Simulation summary

AgInHfS3 (silver indium hafnium sulfide) (Cmcm, no. 63) | PET-OMat-S (machine-learned potential) | unit cell volume (24 atoms): 572.6 Å³
AuGeNbO5 (P2_1/c, no. 14) | r2SCAN meta-GGA | unit cell volume: 377.3 Å³ | number of atoms in the cell: 32 | volume per atom: 11.79 Å³
Pt-Au-Pb compound PtAuPb2 (R-3m, no. 166) | r2SCAN meta-GGA | unit cell volume (hexagonal axes): 292.7 Å³ | number of atoms in the cell: 12 | volume per atom: 24.39 Å³
P2Se (P2_1/m, no. 11) | rVV10 | unit cell volume (6 atoms): 134.4 Å³ | volume per atom: 22.41 Å³
Ti-Ga-Sn compound Ti10Ga4Sn3 (Pmma, no. 51) | r2SCAN meta-GGA | unit cell volume (Z = 2): 591.9 Å³
cubic Laves phase HfFe2 | DFT (PBEsol) | unit cell volume (Z = 8): 326.2 Å³
V2TeSe6 (C2/m, no. 12) | rev-vdW-DF2 | unit cell volume (Z = 2): 409.4 Å³
La-Mg-Co-Ga compound LaMgCoGa2 (P4/mmm, no. 123) | r2SCAN meta-GGA | unit cell volume (Z = 1): 100.2 Å³
Cs-In-Bi compound CsIn2Bi2 (I4/mmm, no. 139) | r2SCAN+rVV10 | unit cell volume: 379.9 Å³ | number of formula units Z: 2
Co-Ru compound CoRu8 (I4/mmm, no. 139) | r2SCAN meta-GGA | unit cell volume: 237.5 Å³ | number of atoms in the cell: 18
Y-Ga compound YGa2 (P6/mmm, no. 191) | DFT (PBE) | unit cell volume (3 atoms): 63.76 Å³
Al-Ru-Cu compound Al2RuCu (Fm-3m, no. 225) | r2SCAN+rVV10 | unit cell volume (16 atoms): 207.7 Å³